Calculated properties

compound & space group & case & method & remark & result \\
\hline
BiCuSF2 & Cmcm & - & r2SCAN shifted to the HSE06 gap + spin-orbit coupling & - & calculated absorption onset relative to the band gap 0.26 eV; photon energy hν at the 10 per micron onset of direct absorption 3.13 eV; α$_{direct}$ at λ = 589 nm 0.00 per μm; photovoltaic efficiency limit of a 0.5 μm film from direct optical transitions 6.8 % \\
Zr$_{2}$Ir$_{3}$Cd$_{2}$ & R-3m & +2.4% uniaxial deformation along [1-100], cell otherwise fixed & GGA-PBEsol & without LO-TO splitting & ω$_{max}$(Γ) 195 1/cm \\
Li$_{2}$GeF$_{6}$ & P4$_{2}$/mnm & hole carriers & r2SCAN + spin-orbit coupling & - & Seebeck coefficient at 600 K and a carrier concentration of 1e+18 cm⁻³ 757 μV/K; Seebeck coefficient at 600 K and a carrier concentration of 1e+19 cm⁻³ 559 μV/K; Seebeck coefficient at 600 K and a carrier concentration of 1e+20 cm⁻³ 362 μV/K; Seebeck coefficient at 600 K and a carrier concentration of 1e+21 cm⁻³ 179 μV/K \\
NbCo$_{4}$Au & F-43m & - & r²SCAN & - & niobium electric field gradient (V$_{zz}$) 0.00 ×10²¹ V/m²; cobalt electric field gradient (V$_{zz}$) -4.30 ×10²¹ V/m²; EFG asymmetry parameter η at the Co site 0.00; absolute value of eQV_zz/h at the cobalt nucleus 43.7 MHz; frequency of the uppermost Co NQR line 9.37 MHz; gold electric field gradient (V$_{zz}$) 0.00 ×10²¹ V/m² \\